DFT (r2SCAN) gives CaTcN2 [I-42d, No. 122] a net moment of 0.00 μB/atom. DFT (r2SCAN) predicts that Ti2VAg [P4/mmm, No. 123] has a net moment of 0.27 μB/atom.